Calculations on the V_Li defect in orthorhombic Li4GeO4 [#63] (8g site at (0.15, 0.27, 0.25)) with r2SCAN with HSE06 band edges (remark: further charges may be stable) yield a (0/−) CTL above the VBM of 1.52 eV and a (0/−) CTL below the CBM of 4.67 eV.

With HSE06 hybrid DFT, we obtain for a (001)-oriented monoclinic CH3NH3AsO2·H2O surface [#4] (outermost layer H (out of 3 H), subsurface O, from the bulk band edges) a surface EA of 0.78 eV.

With r2SCAN meta-GGA, we obtain for LiGdSeS [R3m] an elastic shear modulus of 23.8 GPa, a Young's modulus of 60.8 GPa, a Poisson's ratio of 0.28, a crystal density of 5.12 g/cm³, a bulk modulus B of 44.2 GPa and a universal anisotropy index (5G_V/GR + KV/KR − 6) of 1.3.

Calculations on tetragonal CuBa2 [#139] (constrained to the Ba2Ag lattice) with HISS yield a near-Fermi-level density of states (DOS, window half-width ≈ 0.2 eV) of 0.971 states/eV per atom and a mean Fermi velocity ⟨vF⟩ of 4.069 10⁵ m/s.

Calculations on orthorhombic ThMnCsS3 [#63] with r2SCAN+rVV10 yield a Js of 0.28 T and a degree of spin polarisation at the Fermi energy of -100 %.

Calculations on monoclinic Mo2MnMgO8 [#3] (SL with (m, n) = (1, 1)) with SCAN yield a net magnetic moment μ of 0.42 μB/atom.

With r2SCAN+U, we obtain for rhombohedral NiKAsO4 [#148] (600 K) a 3rd-order/2nd-order force ratio in percent for thermal displacements with classical statistics of 24, a % of heat-carrying phonon scattering from 4ph processes of 15 and a coherences' conductivity κC as a percentage of total lattice thermal conductivity of 14.

Calculations on cubic Zn23Er6Ge [#225] with r2SCAN meta-GGA (remark: metallic, and in good metals electrons carry most of the heat) yield a ratio of bulk modulus to shear modulus of 1.88, a speed of sound (longitudinal) of 4.19 km s⁻¹, a speed of sound (transverse waves) of 2.34 km s⁻¹, an average acoustic velocity of 2.61 km s⁻¹, a θ_Debye of 303 K and a theoretical minimum κL of 0.76 W/m·K.

With r2SCAN meta-GGA, we obtain for Y5Pt2As [I4/mcm] a mean net atomic charge of Y from Bader analysis of 1.49 e, a mean net atomic charge of Pt from Bader analysis of -2.54 e and a mean net atomic charge of As from Bader analysis of -2.13 e.

With r2SCAN meta-GGA, we obtain for tetragonal Au9Cu2Ba [#141] a Ba 5d projected DOS at the Fermi level (states/eV per Ba atom) of 0.36, a Cu 3d projected DOS at the Fermi level (states/eV per Cu atom) of 0.086 and an Au 5d projected DOS at the Fermi level (states/eV per Au atom) of 0.080.

With r2SCAN meta-GGA, we obtain for Ca7NbSi4O17F [Pc] a Fröhlich coupling constant α for holes of 12.0 and an averaged LO-phonon energy ELO of 58 meV.

With DFT (PBEsol), we obtain for rhombohedral PbK2Se2O8 [#166] (-0.8% (11-20) biaxial strain) a lowest zone-centre optic mode frequency (negative when imaginary) of -30.88 cm⁻¹, an average high-frequency dielectric constant of 3.334 and a static refractive index n(0) averaged over directions of 1.826.

Calculations on monoclinic W2CuBiO8 [#13] with HSEsol yield a formation enthalpy of -1.76 eV/atom.

Calculations on hexagonal SnRhPr [#189] with r2SCAN meta-GGA yield a Sn 5p orbital occupancy per atom of 2.7 and a mean energy of the filled tin 5p states measured from the Fermi level of -2.63 eV.

Calculations on trigonal Zr2C [#164] with r2SCAN meta-GGA yield a real part of the dielectric constant at a wavelength of 633 nm of 1.6 and an imaginary part of the dielectric constant at a wavelength of 633 nm of 15.

With MS-PBEl, we obtain for monoclinic ZnCd4SeTe4 [#8] an electron effective mass m* of 0.08 m_0.

Calculations on tetragonal SnIrCa [#129] (4.5 GPa) with PET-OMAD-S (machine-learned potential) yield a lowest zone-centre optic mode frequency (negative when imaginary) of 88.57 cm⁻¹.

With r2SCAN+rVV10, we obtain for rhombohedral PbTlTeI [#160] an energy offset between the first and second valence bands of 1.08 eV.

Calculations on the (100) surface of CuSnIrS4 [Imma] (ending in S over CuIrS2, from the bulk band edges) with HSE06 hybrid DFT yield a surface EA of 4.83 eV.

With r2SCAN meta-GGA, we obtain for tetragonal Zn3CaSr2 [#123] an avg. Bader vol. (Sr) of 22.0 Å3, an avg. Bader vol. (Ca) of 15.7 Å3 and an avg. Bader vol. (Zn) of 35.4 Å3.

With r2SCAN+rVV10, we obtain for tetragonal C12H36Cl2P4W [#121] a ΘCW of -1.3 K.

With r2SCAN meta-GGA, we obtain for monoclinic Ir2CoTe6 [#12] a Fermi-level DOS including spin-orbit effects of 0.27 per eV per atom.

Calculations on monoclinic MoSrO3 [#12] with r2SCAN+U yield a calculated minimum vertical gap between the valence and conduction bands of 0.89 eV.

Calculations on tetragonal Pd6KSe2 [#123] with r2SCAN meta-GGA yield a crystal density of 8.10 g/cm³, an energy above the lowest-energy combination of other phases of 41 meV/atom, a cohesive energy of 3.75 eV/atom and a DOS at the Fermi level of 0.89 per eV per atom.

Calculations on tetragonal CaFr2Br4 [#139] with r2SCAN+rVV10 yield a conduction-band density-of-states effective mass of 0.35 m_0, an effective conduction band density of states (300 K) of 5.1e+18 cm^-3, a splitting between the lowest and second-lowest conduction bands of 0.47 eV, a mh* of 7.3 m_0, a hole DOS mass mdh of 9.6 m_0 and an effective density of states in the valence band at 300 K of 7.4e+20 cm^-3.

With r2SCAN with HSE06 band edges, we obtain for the V5Si3/3C-SiC (100) contact (remark: this method failed its lab check) an n-type Schottky barrier of 0.19 eV and a p-type Schottky barrier of 2.03 eV.

With HSE06 with spin–orbit coupling, we obtain for hole-type charge carriers in monoclinic BaSb3 [#12] a maximum power factor divided by relaxation time at 300 K of 0.35 ×10¹⁰ W/(m K² s), a maximum power factor divided by relaxation time at 600 K of 1.1 ×10¹⁰ W/(m K² s) and a maximum power factor divided by relaxation time at 900 K of 2.1 ×10¹⁰ W/(m K² s).

Calculations on tetragonal Ga2Nb3 [#127] with r2SCAN meta-GGA yield a Nb 4d projected DOS at the Fermi level (states/eV per Nb atom) of 0.52, a Ga 4s projected DOS at the Fermi level (states/eV per Ga atom) of 0.004 and a Ga 4p projected DOS at the Fermi level (states/eV per Ga atom) of 0.080.

With r2SCAN+D4, we obtain for rhombohedral Nd4C2O [#166] an interlayer sliding barrier of 1.70 meV Å⁻² and a sliding energy barrier (higher value if there are two interlayer gaps) of 1.70 meV Å⁻².

With DFT (PBEsol), we obtain for tetragonal Zn2Ru2Nb3Hf [#107] (remark: doubtful: the cell and its end members may not have kept one structure) a formation energy referenced to the P4/mmm phases of Hf2RuZn and Nb2RuZn of 38.01 meV/atom.

Calculations on trigonal Cu2AsCl [#156] (1.5 GPa) with PBEsol+D3(BJ) yield a near-Fermi-level density of states (DOS, window half-width ≈ 0.2 eV) of 0.334 states/eV per atom and a mean Fermi velocity ⟨vF⟩ of 5.492 10⁵ m/s.

Calculations on hexagonal Zn2Ni3Sr [#191] with r2SCAN meta-GGA yield a CIELAB lightness of 80, a CIELAB a* of 3, a CIELAB yellow-blue coordinate b* of 13 and a CIELAB chroma C* of 13.